Computed values

When B4MnPr in #55 is calculated with r2SCAN meta-GGA, the elastic constant C44 is 160 GPa, the elastic constant C55 is 162 GPa and the elastic constant C66 is 164 GPa.
We ran r2SCAN meta-GGA on Se2Te in #92 and found that its minimum optical phonon frequency ω_min at the Γ point (imaginary modes negative) is 27.47 cm-1.
We ran r2SCAN meta-GGA on C2Ga2TaV3 in #156 and found that its mean Bader effective charge QB of Ta is 1.24 e, its mean Bader effective charge QB of V is 1.24 e, its mean Bader effective charge QB of Ga is -0.64 e and its mean Bader effective charge QB of C is -1.84 e.
We ran HSE06 with spin–orbit coupling on hole-type charge carriers in Al5C3N in #186 and found that its Seebeck coefficient α for a doping density of 1e+18/cm³ at 600 K is 719 μV/K, its Seebeck coefficient α for a doping density of 1e+19/cm³ at 600 K is 521 μV/K, its Seebeck coefficient α for a doping density of 1e+20/cm³ at 600 K is 322 μV/K and its Seebeck coefficient α for a doping density of 1e+21/cm³ at 600 K is 120 μV/K.
When the (010) surface of ZrPd2Si2 in Cmc21 (22.4 Å film) is calculated with HSE12s, the electronic DOS in a window of about ±0.2 eV centered on the Fermi energy is 0.350 states/eV per atom.
We ran r2SCAN+rVV10 with HSE06 band edges on a substitutional Sn impurity at the In site in AlCu2InTe4 in #82 and found that its unpaired-spin count for q = +1 is 0.00, its unpaired-spin count for q = 0 is 1 and its unpaired-spin count for q = -1 is 0.00.
When Mg2Se6Tl2U in #12 is calculated with r2SCAN+rVV10, the average Bader volume per Tl atom is 30.8 Å³, the average Bader volume per Mg atom is 6.2 Å³, the average Bader volume per U atom is 18.6 Å³ and the average Bader volume per Se atom is 34.5 Å³.
When AgGeInTe4 in #82 (temperature: 600 K) is calculated with r2SCAN+rVV10, the phonon thermal conductivity in the a direction inside one 100 nm grain is 0.85 W/m-K, the phonon thermal conductivity in the b direction inside one 100 nm grain is 0.85 W/m-K and the intragranular κ_lat along the c axis (grain size 100 nm) is 0.66 W/m-K.
We ran r2SCAN meta-GGA on Ni2PtCu2Zn2 in C2/m and found that its atomic volume is 12.2 Å3/atom.
When stannite Ag2CdS4Sn is calculated with r2SCAN+rVV10, the compression modulus is 61 GPa.
We ran r2SCAN meta-GGA on FeNi5 in #65 and found that its shear modulus μ is 105 GPa, its Young's modulus (Y) is 271 GPa, its Poisson's ratio is 0.29, its crystal density is 9.01 g/cm^3, its bulk modulus is 213 GPa and its AU is 0.93.
When beta-AgAlO2 is calculated with r2SCAN meta-GGA (remark: signs depend on the cell's orientation), the d33 coefficient for second-harmonic generation is -13.1 pm/V, the d32 coefficient for second-harmonic generation is 3.36 pm/V and the d31 coefficient for second-harmonic generation is 2.52 pm/V.
When Gd3Lu13O24 in C2 is calculated with r2SCAN meta-GGA, the Lu–O nearest-neighbor distance is 2.19 Å and the Gd–O nearest-neighbor distance is 2.25 Å.
We ran r2SCAN meta-GGA on Co2GaY2 in #65 and found that its 4p-projected electron count per Ga site in the occupied bands is 2.4 and its barycentre of the filled part of the Ga 4p band referenced to the Fermi energy is -1.85 eV.
We ran r2SCAN+rVV10 with HSE06 band edges on Te vacancy in RhGeTe3 in R-3 and found that its unpaired-spin count for q = 0 is 0.00 and its unpaired-spin count for q = -1 is 1.
When Cu7Pd5 in #12 is calculated with r2SCAN meta-GGA, the PDOS(EF) of palladium 4d orbitals per eV per atom of Pd is 0.31 and the PDOS(EF) of copper 3d orbitals per eV per atom of Cu is 0.11.